Within PET-OMAD-S (machine-learned potential), OsTcO6 (P4/mmm) is found to have a unit cell volume (8 atoms) of 103.7 Å³ and a volume per atom of 12.96 Å³.

Rb2PdI3Cl (Amm2) was studied in r²SCAN+rVV10, where its unit cell volume (Z = 2) equals 556.9 Å³.

SmPdGa (Pnma) was studied in r²SCAN, where its unit cell volume equals 243.7 Å³ and its number of formula units Z equals 4.

Mg2Zn2S3Te (P3m1) was studied in mBEEF, where its unit cell volume equals 190.4 Å³ and its number of formula units Z equals 1.

Within EAM (force field), Cu (copper) (Cmcm) is found to have a unit cell volume of 49.45 Å³, a number of atoms in the cell of 4 and a volume per atom of 12.36 Å³.

CsAgO (Cmcm) was studied in GGA-PBE, where its unit cell volume (12 atoms) equals 382.4 Å³.

LaMnCoSi2 (I-4m2) was studied in r²SCAN, where its unit cell volume (Z = 2) equals 172.1 Å³.

Sr8NiMn2N8 (C2/m) was studied in r²SCAN, where its unit cell volume equals 712.9 Å³ and its number of formula units Z equals 2.